First-principles data

When Fe2RhBO6 (space group #33) is calculated with r²SCAN+U, the volume of the conventional unit cell is 387.2 Å³ and the number of formula units Z is 4. When CrFe14Si (space group Cmmm) is calculated with r2SCAN meta-GGA, the unit cell volume (Z = 2) is 375.4 Å³. We ran r2SCAN meta-GGA on TaMoC2 (space group #194) and found that its cell volume (8 atoms) is 87.76 Å³. We ran PBE+D3(BJ) on HgBrI (space group #115) and found that its unit-cell volume is 219.0 Å³ and its number of formula units Z is 2. When ScAgCr2O8 (space group #119) is calculated with MACE-MPA-0 (machine-learned potential), the conventional cell volume (24 atoms) is 313.1 Å³ and the volume per atom is 13.04 Å³. We ran r2SCAN meta-GGA on La2Ir3Al (space group R-3m) and found that its volume of the conventional unit cell (hexagonal axes, Z = 3) is 345.2 Å³. When Ca2ScTaO6 (space group P4/mmm) is calculated with DFT (PBE), the cell volume V (10 atoms) is 130.8 Å³. We ran r²SCAN+rVV10 on Ga2TeSe2 (space group #9) and found that its cell volume (Z = 4) is 532.6 Å³. When fcc Co is calculated with DFT (PBE), the conventional cell volume (4 atoms) is 43.99 Å³. We ran r²SCAN+rVV10 on TiMo5 (space group Cmmm) and found that its unit-cell volume is 185.8 Å³ and its number of formula units Z is 2. When ZrNbN2 (space group #166) is calculated with DFT (PBE), the conventional cell volume (hexagonal axes, 12 atoms) is 137.0 Å³. We ran r2SCAN meta-GGA on Sr2Ca2SbBiO (space group #107) and found that its unit cell volume (Z = 2) is 395.5 Å³. When Tl2WBr8 (space group C2/m) is calculated with r²SCAN+rVV10, the unit-cell volume is 764.5 Å³, the number of atoms in the cell is 22 and the volume per atom is 34.75 Å³. We ran PET-OMat-S (machine-learned potential) on Rb2NiBrCl2I (space group #38) and found that its conventional cell volume (14 atoms) is 513.5 Å³ and its volume per atom is 36.68 Å³. When Mg2Rh (space group #12) is calculated with r2SCAN meta-GGA, the cell volume (6 atoms) is 101.6 Å³. We ran r2SCAN meta-GGA on LaYCu2Ga2 (space group #164) and found that its unit cell volume is 124.1 Å³, its number of atoms in the cell is 6 and its volume per atom is 20.69 Å³. When TlNi3S3 (space group R-3) is calculated with r2SCAN meta-GGA, the cell volume V (hexagonal axes, 42 atoms) is 786.2 Å³ and the volume per atom is 18.72 Å³. We ran DFT (PBEsol) on Sc6Ni2Ru3 (space group #71) and found that its volume of the conventional unit cell (22 atoms) is 370.9 Å³. When SnSi4C2Ge3 (space group Imm2) is calculated with PET-MAD-S 1.6 (machine-learned potential), the unit cell volume (20 atoms) is 345.2 Å³. When TmCu3I3Cl3 (space group P-31m) is calculated with r2SCAN meta-GGA, the cell volume V (20 atoms) is 591.6 Å³. We ran r2SCAN meta-GGA on Be3N2 (space group #167) and found that its unit cell volume (hexagonal axes) is 198.9 Å³, its number of formula units Z is 6 and its volume per atom is 6.630 Å³. We ran r2SCAN meta-GGA on Pb2Hg3SeTe4 (space group #71) and found that its volume of the conventional unit cell (Z = 2) is 599.5 Å³. When KAg2PTe4 (space group #121) is calculated with PBEsol+D3(BJ) (remark: doubtful: it relaxed to a cell whose proportions differ from the given one's by over 8%), the volume of the unit cell is 453.0 Å³ and the number of formula units Z is 2. We ran DFT (PBEsol) on IrPt3 (space group #221) and found that its cell volume is 58.95 Å³, its number of formula units Z is 1 and its volume per atom is 14.74 Å³.